{"compound": "Be2Si2Bi3Sb", "space_group": "C2", "method": "PET-OMAD-S (machine-learned potential)", "cell volume [Å³]": 416.5, "number of formula units Z": 2, "volume per atom [Å³]": 26.03}
{"compound": "CsCl-type PdSc", "method": "r²SCAN", "unit cell volume (Z = 1) [Å³]": 35.74, "volume per atom [Å³]": 17.87}
{"compound": "orthorhombic In2Cu8PdNi", "space_group": "Immm", "method": "HSEsol", "unit cell volume (Z = 2) [Å³]": 315.4}
{"compound": "triclinic ordered Mg0.25Zn0.75GeAs2", "space_group": "P1", "method": "HSE", "conventional cell volume [Å³]": 372.7, "number of atoms in the cell": 16, "volume per atom [Å³]": 23.30}